{"formula": "Ti2CoB2", "sg": "Cmmm", "xc": "r2SCAN", "interband ε2 (3 eV)": 18, "interband ε2 (5 eV)": 11}
{"formula": "beta-sodium aluminum hexafluoride", "sg": "Immm", "xc": "r2SCAN", "electron effective mass [m_e]": 0.60}
{"formula": "WCo5Pt6", "sg": "Cmmm", "xc": "r2SCAN", "states at Fermi level with spin-orbit coupling [per eV per atom]": 0.52, "cohesive energy with spin-orbit coupling [eV/atom]": 5.28}
{"formula": "AgInSeS", "sg": "Pm", "xc": "PBEsol", "density of states within about 0.4 eV of the Fermi level [states/eV per atom]": 0.094, "shear modulus (Hill average) [GPa]": 13.03, "Young's modulus (Hill average) [GPa]": 36.17, "highest zone-centre vibration of the computed cell [cm⁻¹]": 333.5, "energy of mixing from AgInS2 and AgInSe2 in the Pmn21 structure [meV/atom]": 2.680, "Poisson's ratio (Hill average)": 0.388}
{"formula": "NiPt3", "sg": "Imm2", "xc": "r2SCAN", "resistivity times mean free path along worst axis [×10⁻¹⁶ Ω m²]": 10.1, "spin polarisation of current [%]": 26}
{"formula": "BaCa2Al2Ge2", "sg": "Immm", "xc": "r2SCAN", "states at the Fermi level [per eV per atom]": 0.28}
{"formula": "Ge2SiC", "sg": "P3m1", "xc": "r2SCAN", "lowest optical phonon at the zone centre (negative if imaginary) [cm⁻¹]": 62.35}
{"formula": "brannerite-type copper(II) metavanadate", "sg": "C2/m", "case": "(010)-oriented surface, top layer CuV2O6, then CuV2O6", "xc": "r2SCAN", "filled surface states above valence top [eV]": 0.35, "empty surface states below conduction bottom [eV]": 0.15, "tensile surface stress averaged over directions [N/m]": 1.3}
{"formula": "Ba2YCu5S6", "sg": "C2/m", "case": "electrons", "xc": "HSE06 + SOC", "highest power factor over relaxation time (300 K) [×10¹⁰ W/(m K² s)]": 6.3, "highest power factor over relaxation time (600 K) [×10¹⁰ W/(m K² s)]": 13, "highest power factor over relaxation time (900 K) [×10¹⁰ W/(m K² s)]": 23}
{"formula": "KU2(PO4)3", "sg": "R-3c", "xc": "HSE06", "computed least direct gap [eV]": 3.31}
{"formula": "LaFe2C2", "sg": "I4/mmm", "case": "+3% (001) biaxial strain", "xc": "MS1", "computed band gap [eV]": 0.00}
{"formula": "RuIrNi2Al4", "sg": "Pmm2", "case": "+2.25% (001) biaxial strain", "xc": "PBEsol", "remark": "doubtful: the k-mesh, or the interpolation on it, may be too coarse", "density of states within about 0.2 eV of the Fermi level [states/eV per atom]": 0.434}
{"formula": "Ba6W2ON6", "sg": "R-3", "xc": "r2SCAN", "electron density of states mass [m_e]": 3.3, "effective density of conduction states at 300 K [per cm³]": 1.5e+20, "distance to the next conduction band [eV]": 0.86, "hole mass [m_e]": 1.8, "hole density of states mass [m_e]": 2.2, "effective density of valence states at 300 K [per cm³]": 8e+19}
{"formula": "Ba2CaCu2HgO6", "sg": "P4/mmm", "xc": "r2SCAN+U", "quadrupole coupling size (Ca) [MHz]": 1.10, "highest NQR line (Ca) [MHz]": 0.236, "field gradient Vzz (Cu) [×10²¹ V/m²]": -3.96, "field gradient's asymmetry (Cu)": 0.00, "quadrupole coupling size (Cu) [MHz]": 21.1, "highest NQR line (Cu) [MHz]": 10.5}
{"formula": "orthorhombic calcium bismuth tantalate", "case": "bismuth vacancy (VBi), at the chemical potential limit most favorable to the defect", "xc": "r2SCAN with HSE06 band edges", "remark": "further charges may be stable", "formation energy with Fermi level at valence band top (charge +3) [eV]": 1.13, "formation energy with Fermi level at valence band top (charge +2) [eV]": 1.83, "formation energy with Fermi level at valence band top (charge +1) [eV]": 2.93, "formation energy with Fermi level at valence band top (charge 0) [eV]": 4.73, "formation energy with Fermi level at valence band top (charge -1) [eV]": 6.63, "formation energy with Fermi level at valence band top (charge -3) [eV]": 8.69}
{"formula": "La2HfN2Se2", "sg": "I4/mmm", "xc": "r2SCAN + SOC", "remark": "The undoped crystal's own electrons and holes change the coefficient by 10 μV/K or more up to 10¹⁸ per cm³ at 900 K, and the second set's often at heavier doping and lower temperature too. Those values hang on the gap, and on giving electrons and holes the same relaxation time. r2SCAN usually makes a gap too narrow. HSE06 gives these bands a gap of 1.59 eV", "undoped conductivity over relaxation time (600 K) [×10¹⁸ per Ω m s]": 0.00024, "undoped conductivity over relaxation time (900 K) [×10¹⁸ per Ω m s]": 0.012}
{"formula": "Mg2Zn3SeS4", "sg": "I-4m2", "case": "Al on Mg's site, in the growth that favours it most", "xc": "r2SCAN with HSE06 band edges", "formation energy with Fermi level in mid gap [eV]": -0.43}
{"formula": "Sr2ZnFeO6", "sg": "Fm-3m", "xc": "r2SCAN+U", "magnetic moment [μB/atom]": 0.40}
{"formula": "InSbTe3", "sg": "R3m", "xc": "r2SCAN+rVV10", "mean Bader charge (In) [e]": 0.87, "mean Bader charge (Sb) [e]": 0.60, "mean Bader charge (Te) [e]": -0.49}
{"formula": "scandium orthoaluminate perovskite", "sg": "Pnma", "xc": "r2SCAN", "strongest infrared line [cm-1]": 512, "strongest infrared line's intensity [km/mol]": 688, "total infrared intensity [km/mol]": 4799, "highest polar longitudinal frequency [cm-1]": 811}
{"formula": "Cs3La2YSe6", "sg": "C2/m", "xc": "r2SCAN+rVV10", "field gradient Vzz (La) [×10²¹ V/m²]": 5.01, "field gradient's asymmetry (La)": 0.03, "quadrupole coupling size (La) [MHz]": 24.9, "highest NQR line (La) [MHz]": 5.34, "field gradient Vzz (Y) [×10²¹ V/m²]": 1.22, "field gradient's asymmetry (Y)": 0.16}
{"formula": "hexagonal perovskite Ba5Ta4O15", "case": "tungsten-on-tantalum substitution (WTa), on the 2c site with fractional coordinates (0, 0, 0.31)", "xc": "r2SCAN with HSE06 band edges", "remark": "further charges may be stable", "transition level above valence band (+1/0) [eV]": 3.67, "transition level below conduction band (+1/0) [eV]": 0.86}
{"formula": "La2MnAgC", "sg": "P4/mmm", "xc": "r2SCAN", "nearest neighbours (Mn–C) [Å]": 1.97, "nearest neighbours (La–C) [Å]": 2.68, "nearest neighbours (La–Ag) [Å]": 3.33}
{"formula": "La5CoSi2", "sg": "Pbam", "xc": "r2SCAN", "states at the Fermi level per eV per atom of its element (La 5d)": 0.74, "states at the Fermi level per eV per atom of its element (La 4f)": 0.080, "states at the Fermi level per eV per atom of its element (Co 3d)": 0.28, "states at the Fermi level per eV per atom of its element (Si 3p)": 0.24}
{"formula": "Mg12In3Ga", "sg": "P4/mmm", "xc": "r2SCAN", "reflectance (450 nm) [%]": 82, "reflectance (550 nm) [%]": 80, "reflectance (633 nm) [%]": 84, "reflectance (650 nm) [%]": 84}
{"formula": "HfTaN", "sg": "P3m1", "case": "(01-11)-oriented surface", "xc": "PBEsol", "surface energy [J/m2]": 2.21}
{"formula": "Gd2Co2Br", "sg": "P-6m2", "xc": "r2SCAN", "colour CIELAB (L*)": 71, "colour CIELAB (a*)": 1, "colour CIELAB (b*)": -2, "colour CIELAB (C*)": 2}
{"formula": "LiNdP4N8", "sg": "Pnma", "xc": "r2SCAN", "isochoric specific heat at 298 K [J/(g K)]": 0.512}
{"formula": "La2Al2Ge", "sg": "Cmcm", "xc": "r2SCAN", "shear modulus [GPa]": 46, "Young's modulus [GPa]": 112}
{"formula": "ZrIr0.25Mn0.75Ge", "sg": "Pnma", "case": "random alloy", "xc": "r2SCAN", "volume [Å³/atom]": 16.9}
{"formula": "LaAu3F12", "sg": "R-3c", "xc": "r2SCAN", "energy above hull [meV/atom]": 0.0, "cohesive energy [eV/atom]": 3.57, "density [g/cm³]": 5.98, "formation energy with spin-orbit coupling [eV/atom]": -2.043}
{"formula": "CaRuRhC2", "sg": "I-4m2", "xc": "r2SCAN", "interband ε2 (0.5 eV)": 17, "interband ε2 (0.75 eV)": 11, "interband ε2 (1 eV)": 8.4, "interband ε2 (1.25 eV)": 8.9, "interband ε2 (1.5 eV)": 13, "interband ε2 (2 eV)": 14}